(105) tetragonal Ir4PtAl5 surface (space group P4/mmm), Ir4PtAl5 termination above Ir4PtAl5
functional: r²SCAN
work function φ: 5.0 eV

(010) orthorhombic LaPdGe2 surface (space group Cmcm), a half-occupied layer of La termination above Ge
functional: r²SCAN
work function φ: 2.6 eV

(112) tetragonal Co5Si2B surface (space group I4/mcm)
functional: r²SCAN
work function φ: 4.7 eV

(01-1) triclinic V3S5 surface (space group P1), a half-occupied layer of V termination above 5 S
functional: r²SCAN
work function φ: 5.0 eV